First-principles data

Task: estimate the PET-MAD-S 1.6 (machine-learned potential) result for trigonal CaInAlF6 (P312, No. 149).
Answer: bulk modulus B 37 GPa

Task: estimate the r2SCAN meta-GGA result for CaCuMg14O16 (Pmmm).
Answer: bulk modulus B 162 GPa

Task: estimate the r2SCAN meta-GGA result for monoclinic Ca5Ni3 (C2/m, No. 12).
Answer: bulk modulus B 27 GPa

Task: estimate the r2SCAN meta-GGA result for cubic NbMn6AlC2 (Fm-3m, No. 225).
Answer: bulk modulus B 145 GPa

Task: estimate the r2SCAN meta-GGA result for Sc6SiP2Se3 (C2/m).
Answer: bulk modulus B 90 GPa

Q: What does r2SCAN+rVV10 give for tetragonal ZnGa2SiAs4 (I-42m, No. 121)?
A: The bulk modulus B is 77 GPa.

Task: estimate the r2SCAN+rVV10 result for tetragonal BaGa2Te4 (I422, No. 97).
Answer: bulk modulus B 27 GPa

Q: What does r2SCAN meta-GGA give for LiScSi2O6 (C2/c)?
A: The bulk modulus B is 112 GPa.
When it is measured, the bulk modulus is 111 GPa (clinopyroxene HT-C2/c).